Computed values

At the r2SCAN level, LaRhSi2 (R-3m) shows a number of 3p electrons per silicon atom in filled states of 2.7 and a Si 3p-band center vs. E_F (occupied states) of -3.48 eV.